* Ag7Hf6F31 (space group R-3): DFT (r2SCAN) electron effective mass 0.65 m_e